First-principles data

Within DFT-LDA, cubic lanthanum aluminate (Pm-3m) is found to have an electron band mass of 0.51 m₀.
VBaTlO4 (Pnma) was studied in r²SCAN, where its electron band mass equals 3.10 m₀.
Within TASK, RbLi2PSe4 (I-42m) is found to have an electron band mass of 0.68 m₀.
Cu2CaO2 (I41/amd) was studied in r²SCAN, where its electron band mass equals 0.27 m₀.
Ag3AsSe3 (R3c) ((0001) biaxial strain, ε = -0.75%) was studied in GGA-PBEsol, where its electron band mass equals 0.37 m₀.
SnIrSe (P21/c) was studied in r²SCAN, where its electron band mass equals 2.07 m₀.
Within r²SCAN+rVV10, SbP2O6F2 (P-3) is found to have an electron band mass of 7.70 m₀.
Within r²SCAN+rVV10, Rb2Mg3SiAs4 (C222) is found to have an electron band mass of 0.50 m₀.
Within r²SCAN+rVV10, Fr2NaInCl6 (Fm-3m) is found to have an electron band mass of 0.48 m₀.
Pd4Ti3As4 (I-42m) was studied in r²SCAN, where its electron band mass equals 1.00 m₀.
CsIn2MoF8 (P-1) was studied in r²SCAN+U, where its electron band mass equals 1.30 m₀.
Within r²SCAN, lapieite (NiCuSbS3) is found to have an electron band mass of 0.83 m₀.